{"compound": "Co2AgAl4", "space_group": "R-3m, No. 166", "method": "PBEsol+DMFT", "electronic heat capacity coefficient γ [mJ/(mol K²)]": 22.645}
{"compound": "Zr2PdAu", "space_group": "P4/mmm, No. 123", "method": "PBEsol+DMFT", "electronic heat capacity coefficient γ [mJ/(mol K²)]": 8.848}
{"compound": "L12 TaCo3", "method": "PBEsol+DMFT", "electronic heat capacity coefficient γ [mJ/(mol K²)]": 11.304}
{"compound": "LaNiZnAl", "space_group": "R3m, No. 160", "method": "PBEsol+DMFT", "electronic heat capacity coefficient γ [mJ/(mol K²)]": 10.360}
{"compound": "Sc3Ti2N4", "space_group": "R-3m, No. 166", "method": "PBEsol+DMFT", "electronic heat capacity coefficient γ [mJ/(mol K²)]": 8.919}
{"compound": "TaRh", "space_group": "Pmma, No. 51", "method": "PBEsol+DMFT", "electronic heat capacity coefficient γ [mJ/(mol K²)]": 4.206}
{"compound": "YTi2Ga2", "space_group": "I4/mmm", "system": "(100) surface, 4.0 Å film", "method": "PBEsol+DMFT", "electronic heat capacity coefficient γ [mJ/(mol K²)]": 40.365}
{"compound": "HfZrTiN2", "space_group": "Cm, No. 8", "method": "PBEsol+DMFT", "electronic heat capacity coefficient γ [mJ/(mol K²)]": 5.200}